Crystal, Space group, Functional, Tuned short-range exact-exchange admixture [%], Quadratic spread of the Wannier function used to tune the functional [Å²]
ε-silver vanadium oxide, -, an optimally tuned hybrid (PBE-based), 39.3, 0.93
Cu2HgSiS4, "Pmn21, no. 31", an optimally tuned hybrid (PBE-based), 26.8, 0.63
SrCuSF, "P4/nmm, no. 129", an optimally tuned hybrid (PBE-based), 24.9, 2.20